Calculations on γ-InSe (R3m) with r²SCAN (remark: signs depend on the cell's orientation) yield a second-order nonlinear coefficient d22 of 38.6 pm/V, a second-order nonlinear coefficient d33 of 12.9 pm/V and a second-order nonlinear coefficient d31 of 0.30 pm/V. With r²SCAN, we obtain for Ba3Sr4(BO3)3F5 (#186) (remark: signs depend on the cell's orientation) a second-order nonlinear coefficient d31 of -0.29 pm/V and a second-order nonlinear coefficient d33 of 0.07 pm/V. With r²SCAN, we obtain for BiMg2AlO6 (R3) (remark: signs depend on the cell's orientation) a second-order nonlinear coefficient d33 of 8.10 pm/V, a second-order nonlinear coefficient d22 of -6.45 pm/V, a second-order nonlinear coefficient d11 of 5.49 pm/V and a second-order nonlinear coefficient d31 of -0.50 pm/V. Calculations on SrLaPSe (#160) with r²SCAN (remark: signs depend on the cell's orientation) yield a second-order nonlinear coefficient d22 of 7.55 pm/V, a second-order nonlinear coefficient d31 of -7.07 pm/V and a second-order nonlinear coefficient d33 of -6.96 pm/V. Calculations on CaAg2ZrF8 (I-4) with r²SCAN (remark: signs depend on the cell's orientation) yield a second-order nonlinear coefficient d31 of -0.56 pm/V and a second-order nonlinear coefficient d14 of -0.04 pm/V. With r²SCAN, we obtain for Li8N2Te (#109) (remark: signs depend on the cell's orientation) a second-order nonlinear coefficient d33 of 1.29 pm/V and a second-order nonlinear coefficient d31 of -1.17 pm/V. With r²SCAN, we obtain for AgAlGeO4 (#82) (remark: signs depend on the cell's orientation) a second-order nonlinear coefficient d31 of -0.49 pm/V and a second-order nonlinear coefficient d14 of 0.24 pm/V. Calculations on PbReO4Cl (#31) with r²SCAN (remark: signs depend on the cell's orientation) yield a second-order nonlinear coefficient d31 of -2.43 pm/V, a second-order nonlinear coefficient d32 of -0.73 pm/V and a second-order nonlinear coefficient d33 of -0.38 pm/V. Calculations on gallium(II) oxide (#44) with r²SCAN (remark: signs depend on the cell's orientation) yield a second-order nonlinear coefficient d31 of -3.09 pm/V, a second-order nonlinear coefficient d32 of -2.32 pm/V and a second-order nonlinear coefficient d33 of 0.55 pm/V. Calculations on monoclinic lanthanum dititanate with r²SCAN (remark: signs depend on the cell's orientation) yield a second-order nonlinear coefficient d22 of 10.0 pm/V, a second-order nonlinear coefficient d16 of 4.54 pm/V, a second-order nonlinear coefficient d23 of -1.15 pm/V and a second-order nonlinear coefficient d14 of 0.05 pm/V. With r²SCAN, we obtain for Ca2YBiO6 (#146) (remark: signs depend on the cell's orientation) a second-order nonlinear coefficient d22 of 7.07 pm/V, a second-order nonlinear coefficient d33 of -5.85 pm/V, a second-order nonlinear coefficient d31 of 3.29 pm/V and a second-order nonlinear coefficient d11 of 2.61 pm/V. With r²SCAN, we obtain for BaGaF5 (#19) (remark: signs depend on the cell's orientation) a second-order nonlinear coefficient d14 of 0.10 pm/V. Calculations on CuInSiS4 (I-4) with r²SCAN (remark: signs depend on the cell's orientation) yield a second-order nonlinear coefficient d31 of 43.1 pm/V and a second-order nonlinear coefficient d14 of 10.9 pm/V. With r²SCAN, we obtain for SbPS (#1) (remark: signs depend on the cell's orientation) a second-order nonlinear coefficient d22 of 12.1 pm/V, a second-order nonlinear coefficient d16 of -11.2 pm/V, a second-order nonlinear coefficient d23 of 7.20 pm/V and a second-order nonlinear coefficient d13 of 1.89 pm/V. Calculations on B8O (#8) with r²SCAN (remark: signs depend on the cell's orientation) yield a second-order nonlinear coefficient d33 of -7.00 pm/V, a second-order nonlinear coefficient d32 of 5.95 pm/V, a second-order nonlinear coefficient d12 of -2.66 pm/V, a second-order nonlinear coefficient d13 of 2.23 pm/V, a second-order nonlinear coefficient d11 of 1.06 pm/V and a second-order nonlinear coefficient d31 of 0.01 pm/V. Calculations on Ag2HgSiSeS3 (#8) with r²SCAN (remark: signs depend on the cell's orientation) yield a second-order nonlinear coefficient d11 of 48.4 pm/V, a second-order nonlinear coefficient d13 of 29.1 pm/V, a second-order nonlinear coefficient d31 of 27.6 pm/V, a second-order nonlinear coefficient d32 of -16.4 pm/V, a second-order nonlinear coefficient d12 of 6.73 pm/V and a second-order nonlinear coefficient d33 of 5.66 pm/V.